Crystal & Space group & Functional & Result \\
\hline
trigonal GaY2BN4 & P3m1 & PET-OMAD-S (machine-learned potential) & unit cell volume 106.7 Å³; number of atoms in the cell 8; volume per atom 13.34 Å³ \\
kesterite Cu2CdGeSe4 & I-4 & vdW-DF-C09 & unit cell volume (16 atoms) 371.3 Å³ \\
tetragonal Cd3Be2SeTe4 & I-4m2 & PET-OMat-S+D3(BJ) (machine-learned potential) & unit cell volume 555.4 Å³; number of atoms in the cell 20 \\
orthorhombic MoB4 & Immm & PET-OMat-S (machine-learned potential) & unit cell volume 85.58 Å³; number of formula units Z 2 \\
rhombohedral Au4CaSb2 & R-3m & PET-OMAD-S (machine-learned potential) & unit cell volume (hexagonal axes) 448.1 Å³; number of formula units Z 3 \\
tetragonal Ni3Zn & I4/mmm & r2SCAN & unit cell volume (Z = 2) 88.24 Å³ \\
tetragonal SrCuF4 & I4/mcm & PBEsol & unit cell volume 337.8 Å³; number of formula units Z 4 \\
monoclinic Zn3In2Te6 & C2 & r2SCAN & unit cell volume (Z = 2) 710.6 Å³ \\
monoclinic CaLaAgSe3 & P21/m & MACE-MPA-0 (machine-learned potential) & unit cell volume (12 atoms) 328.7 Å³ \\
rhombohedral AgVF6 & R-3 & r2SCAN & unit cell volume (hexagonal axes) 294.5 Å³; number of formula units Z 3; volume per atom 12.27 Å³ \\
orthorhombic ZrSnS4 & Imm2 & r²SCAN+rVV10 & unit cell volume 283.9 Å³; number of formula units Z 2; volume per atom 23.66 Å³ \\
tetragonal CaPdCl4 & I4/mcm & MACE-MPA-0 (machine-learned potential) & unit cell volume 588.8 Å³; number of formula units Z 4 \\
C6H6IKO4S & P21/c & r²SCAN+rVV10 & unit cell volume (Z = 4) 965.2 Å³ \\
orthorhombic Co2IBr3 & P2221 & r²SCAN+U & unit cell volume 397.2 Å³; number of formula units Z 2 \\
rhombohedral Sc2TeSe & R-3m & r2SCAN & unit cell volume (hexagonal axes) 274.2 Å³; number of formula units Z 3; volume per atom 22.85 Å³ \\
Ir4GaAl2 & I4/mmm & r2SCAN & unit cell volume 192.1 Å³; number of atoms in the cell 14 \\
cubic FeI & F-43m & r²SCAN+U+rVV10 & unit cell volume (Z = 4) 236.2 Å³; volume per atom 29.53 Å³ \\
Cu3N & Pm-3m & r2SCAN & unit cell volume (Z = 1) 54.32 Å³ \\
rhombohedral InGaO3 & R32 & PBEsol & unit cell volume (hexagonal axes) 336.4 Å³; number of formula units Z 6 \\
tetragonal Eu4BiSbO & I4mm & r²SCAN+rVV10 & unit cell volume 399.6 Å³; number of formula units Z 2 \\
Pt8ZnIn5Ga2 & Amm2 & PET-OMAD-S (machine-learned potential) & unit cell volume 525.5 Å³; number of atoms in the cell 32 \\
LiMnSnS4 & P4122 & r2SCAN & unit cell volume (28 atoms) 567.3 Å³ \\
tetragonal Ca2CdAg & P4/mmm & HISS & unit cell volume 111.4 Å³; number of atoms in the cell 4; volume per atom 27.86 Å³ \\
CuPt-ordered GaAlAs2 & R3m & r2SCAN & unit cell volume (hexagonal axes) 273.8 Å³; number of formula units Z 3 \\
tetragonal MoNiPt14 & P4/mmm & r2SCAN & unit cell volume 240.5 Å³; number of formula units Z 1 \\
Ti2Ge & I4/mcm & LDA & unit cell volume (12 atoms) 183.3 Å³ \\
YAg2Sn5Te8 & I4/mmm & r2SCAN & unit cell volume (32 atoms) 982.1 Å³; volume per atom 30.69 Å³ \\
NiVOF5 & P-1 & r²SCAN+U+rVV10 & unit cell volume (Z = 2) 182.7 Å³ \\
2H-SiGe & - & PET-OMat-S (machine-learned potential) & unit cell volume 87.80 Å³; number of atoms in the cell 4; volume per atom 21.95 Å³ \\
L10 NiFe & P4/mmm & EAM (force field) & unit cell volume (Z = 1) 20.64 Å³; volume per atom 10.32 Å³ \\
orthorhombic ZnHg3Se4 & Amm2 & PBEsol & unit cell volume 457.2 Å³; number of formula units Z 2; volume per atom 28.58 Å³ \\
orthorhombic PbGe4 & Imm2 & PBEsol & unit cell volume (Z = 4) 520.3 Å³ \\